CuNiV$_{2}$ [P4/mmm] by GGA-PBEsol -> product of resistivity and electron mean free path, averaged over directions 6.637 10⁻¹⁶ Ω m², resistivity–mean free path product in the basal plane 5.837 10⁻¹⁶ Ω m², product of resistivity and electron mean free path along the c direction 9.142 10⁻¹⁶ Ω m², Poisson's ratio (Hill) 0.345, longitudinal sound velocity v$_{l}$ (polycrystalline) 6.161 km/s, transverse wave speed c$_{T}$ in a polycrystalline solid 2.995 km/s
NiSnF6 [R-3] by r2SCAN+U -> largest phonon frequency in the Brillouin zone 645 cm-1, highest longitudinal-optic mode frequency at the Brillouin zone centre 643 cm-1, mean vibrational frequency 294 cm-1, Debye characteristic temperature from the first moment of the phonon spectrum 563 K, largest gap in the vibrational density of states (VDOS) 97 cm-1, E$_{ZPE}$ 54.6 meV atom⁻¹
ScYO$_{2}$Te [P2$_{1}$/m] by HSE06 + spin-orbit coupling -> Seebeck coefficient S (undoped, DOS scattering, 900 K) 255 uV/K
Rh$_{5}$Mg [R32], +2.4% biaxial strain in the (0001) plane, other dimensions held by PET-OMat-S (machine-learned potential) -> min. optical phonon freq. at Γ (imag. as negative) 67.89 cm-1
NpLi$_{2}$KBr$_{6}$ [R3] by HSE -> calculated band gap 3.84 eV
WC-type ZrTe, -0.75% uniaxial strain along [11-20] by WC -> min. optical phonon freq. at Γ (imag. as negative) 201.3 cm-1
CmVO4 [I41/amd] by r²SCAN -> separation of the two highest valence bands in the VBM spin channel 0.00 eV
CoCrF6 [P-1] by HSE -> calculated band gap 2.57 eV